formula; space group; method; result
ErMnGe; Pnma; r2SCAN; "electrons per atom (filled shells, Ge 4p) 3.4; band centre from the Fermi level (filled shells, Ge 4p) -2.81 eV"
tetragonal SnRu5Ta2B2; P4/mbm, no. 127; r2SCAN; "electrons per atom (filled shells, Ta 5d) 3.7; band centre from the Fermi level (filled shells, Ta 5d) -3.01 eV; electrons per atom (filled shells, Ru 4d) 7.3; band centre from the Fermi level (filled shells, Ru 4d) -3.09 eV; electrons per atom (filled shells, Sn 5s) 1.1; band centre from the Fermi level (filled shells, Sn 5s) -9.07 eV"
orthorhombic Ga5IrTi6; Immm, no. 71; r2SCAN; "electrons per atom (filled shells, Ga 4p) 2.5; band centre from the Fermi level (filled shells, Ga 4p) -3.27 eV"
Cr2(NH3)6(NH2)3I3; P63/mmc; r2SCAN+rVV10; "electrons per atom (filled shells, Cr 3d) 4.3; band centre from the valence band top (filled shells, Cr 3d) -1.47 eV; electrons per atom (filled shells, N 2p) 4.3; band centre from the valence band top (filled shells, N 2p) -5.54 eV; electrons per atom (filled shells, H 1s) 0.5; band centre from the valence band top (filled shells, H 1s) -7.20 eV"
tetragonal Ir2PrGe2; P4/nmm, no. 129; r2SCAN; "electrons per atom (filled shells, Pr 5d) 2.2; band centre from the Fermi level (filled shells, Pr 5d) -2.74 eV; electrons per atom (filled shells, Ir 5d) 8.1; band centre from the Fermi level (filled shells, Ir 5d) -3.00 eV; electrons per atom (filled shells, Ge 4s) 1.4; band centre from the Fermi level (filled shells, Ge 4s) -9.47 eV"
orthorhombic Nb3Ti3Ge4; Amm2, no. 38; r2SCAN; "electrons per atom (filled shells, Ge 4p) 3.0; band centre from the Fermi level (filled shells, Ge 4p) -3.61 eV"
hexagonal SnRb8O6; P63cm, no. 185; r2SCAN+rVV10; "electrons per atom (filled shells, Rb 4p) 5.9; band centre from the valence band top (filled shells, Rb 4p) -10.93 eV; electrons per atom (filled shells, Sn 5s) 0.7; band centre from the valence band top (filled shells, Sn 5s) -5.91 eV; electrons per atom (filled shells, Sn 5p) 1.1; band centre from the valence band top (filled shells, Sn 5p) -3.22 eV"
tetragonal CrGaCoO4; P4122, no. 91; r2SCAN+U; "electrons per atom (filled shells, Co 3d) 7.2; band centre from the valence band top (filled shells, Co 3d) -2.56 eV; electrons per atom (filled shells, Ga 4s) 0.5; band centre from the valence band top (filled shells, Ga 4s) -6.74 eV; electrons per atom (filled shells, Ga 4p) 0.8; band centre from the valence band top (filled shells, Ga 4p) -4.79 eV"
trigonal RhCu2Sr3O9; P-3m1, no. 164; r2SCAN; "electrons per atom (filled shells, Cu 3d) 8.9; band centre from the valence band top (filled shells, Cu 3d) -3.39 eV; electrons per atom (filled shells, Rh 4d) 6.5; band centre from the valence band top (filled shells, Rh 4d) -4.98 eV; electrons per atom (filled shells, O 2p) 5.0; band centre from the valence band top (filled shells, O 2p) -2.35 eV"
triclinic Fe(C4H4N8)(SCN)2·2H2O; P-1, no. 2; r2SCAN+rVV10; "electrons per atom (filled shells, N 2p) 3.0; band centre from the valence band top (filled shells, N 2p) -5.88 eV; electrons per atom (filled shells, H 1s) 0.5; band centre from the valence band top (filled shells, H 1s) -8.65 eV; electrons per atom (filled shells, S 3p) 4.3; band centre from the valence band top (filled shells, S 3p) -2.99 eV"
Y3Ag2Zn4; C2/m; r2SCAN; "electrons per atom (filled shells, Y 4d) 2.4; band centre from the Fermi level (filled shells, Y 4d) -1.93 eV; electrons per atom (filled shells, Ag 4d) 9.8; band centre from the Fermi level (filled shells, Ag 4d) -5.21 eV; electrons per atom (filled shells, Zn 3d) 9.9; band centre from the Fermi level (filled shells, Zn 3d) -7.25 eV"
rhombohedral GaCo8Zr3; R3m, no. 160; r2SCAN; "electrons per atom (filled shells, Ga 4p) 2.6; band centre from the Fermi level (filled shells, Ga 4p) -3.60 eV"
monoclinic C4H2CuN2O2; C2/c, no. 15; r2SCAN+rVV10; "electrons per atom (filled shells, Cu 3d) 9.3; band centre from the valence band top (filled shells, Cu 3d) -2.11 eV; electrons per atom (filled shells, C 2p) 2.6; band centre from the valence band top (filled shells, C 2p) -4.96 eV; electrons per atom (filled shells, O 2p) 4.7; band centre from the valence band top (filled shells, O 2p) -3.88 eV"
monoclinic SnIn4; C2/m, no. 12; r2SCAN; "electrons per atom (filled shells, In 5s) 1.3; band centre from the Fermi level (filled shells, In 5s) -4.52 eV; electrons per atom (filled shells, In 5p) 1.7; band centre from the Fermi level (filled shells, In 5p) -3.69 eV; electrons per atom (filled shells, Sn 5s) 1.6; band centre from the Fermi level (filled shells, Sn 5s) -6.53 eV"
PbAl(OH)2F3; P-1; r2SCAN+rVV10; "electrons per atom (filled shells, O 2p) 5.1; band centre from the valence band top (filled shells, O 2p) -3.12 eV; electrons per atom (filled shells, H 1s) 0.3; band centre from the valence band top (filled shells, H 1s) -6.16 eV; electrons per atom (filled shells, F 2p) 5.7; band centre from the valence band top (filled shells, F 2p) -3.28 eV"
trigonal Sn2Pd4Ca3P2; P-3m1, no. 164; r2SCAN; "electrons per atom (filled shells, P 3p) 4.3; band centre from the Fermi level (filled shells, P 3p) -2.97 eV"